Calculations on tetragonal MgHf₂Sn [P4/mmm] with optB86b-vdW yield a ΔHf of -0.2 eV per atom. With HSE06, we obtain for the complex formed by Ge on the Si site and S on the O site in α-quartz SiO₂ (remark: the host may rearrange around Ge_Si–S_O(-2)) a transition level ε(1−/2−) measured from the VBM of 6.90 eV and a transition level ε(1−/2−) measured down from the CBM of 0.89 eV. Calculations on the SrMg₂As₂ (101̄1) (P3̄m1)/germanium nitride (101̄0) (P31c) interface with r2SCAN+rVV10 yield an ideal work of separation (W_sep) of 1.72 J m⁻², a shortest interatomic distance across the interface of 1.96 Å and an interface dipole potential step ΔV of -0.77 eV. With r2SCAN, we obtain for tetragonal TiTa₃C₄ [I4/mmm] a G of 232 GPa and a modulus of elasticity in tension of 562 GPa. With r2SCAN, we obtain for Sr2NiAs2 [C2/m] a DOS at EF of 0.50 per eV per atom. With r2SCAN, we obtain for the rhombohedral AgAsSe₂(101̄4) surface [R3̄m] (outermost layer AgAsSe₂, subsurface AgAsSe₂) an isotropic part of the surface stress tensor (positive for tension) of 0.3 N/m. Calculations on monoclinic Cd₃₂SnSe₂₃S₈ [Cm] (nonmagnetic calculation) with HSEsol yield a cell volume per atom of 27 A^3/atom. With r2SCAN, we obtain for tetragonal Mg₂NiPt₉ [P4/mmm] a ΔHf of -0.4 eV per atom. With r2SCAN, we obtain for hexagonal Sc₄MgC₂S [P6̄m2] an imaginary part of the interband dielectric function at 3 eV of 7.1 and an imaginary part of the interband dielectric function at 5 eV of 7.6. Calculations on cubic Hf₃WC₄ [Pm3̄m] with PET-OMAD-S (machine-learned potential) yield an incompressibility of 256 GPa. Calculations on Ca2Sn2SbP [P4mm] with PBEsol yield a basal-plane ρλ of 19.45 10⁻¹⁶ Ω m², a ρλ product along [001] of 97.97 10⁻¹⁶ Ω m², a Poisson's ratio (Voigt–Reuss–Hill average) of 0.275, a speed of sound (longitudinal, polycrystalline) of 3.968 km/s, a transverse sound velocity vt of the polycrystalline aggregate of 2.209 km/s and an elastic-constant Debye temperature TD of 241.7 K. With r2SCAN+rVV10, we obtain for CoSe [Pmmn] a net magnetic moment μ of 0.0 μB/atom. Calculations on the (10-11) surface of Pt7Al3O6 [P-3m1] with r2SCAN yield a specific surface energy of 1.6 J m⁻². With r2SCAN+U shifted to the HSE06 gap, we obtain for monoclinic CrTaMoO₆ [C2/c] a calculated onset–gap separation (E_onset − E_gap) of 0.28 eV, a direct absorption onset at α = 10 μm⁻¹ of 3.28 eV, an α_direct at λ = 589 nm of 4.8 per μm and a η_max of an ideal 0.5 μm thick solar cell (direct transitions only) of 24.6 %. With r2SCAN+rVV10, we obtain for K3Cu3Nb2S8 [C2/c] a band-gap shift per unit pressure of -34.5 meV/GPa, a calculated band-gap deformation potential dE_g/d ln V of 0.59 eV, a calculated direct-gap volume deformation potential aV of 0.20 eV and a bulk modulus (K) of 17.2 GPa. With r2SCAN, we obtain for monoclinic Ag₄Al₃GaTe₈ [Cm] a distance from silver to the closest atom in its first coordination shell of 2.735 Å and a d_max from Ag to its first coordination shell of 2.841 Å.